Calculated properties

Ca$_2$PdAl$_{12}$ [P4/nbm] by r2SCAN -> interband imaginary permittivity ε″ at 3 eV 20, interband imaginary permittivity ε″ at 5 eV 3.8
ordered TiCu$_2$Ga$_{0.5}$Al$_{0.5}$ [P4/mmm] by r2SCAN -> interband imaginary permittivity ε″ at 0.5 eV 4.2, interband imaginary permittivity ε″ at 0.75 eV 13, interband imaginary permittivity ε″ at 1 eV 18, interband imaginary permittivity ε″ at 1.25 eV 20, interband imaginary permittivity ε″ at 1.5 eV 20, interband imaginary permittivity ε″ at 2 eV 12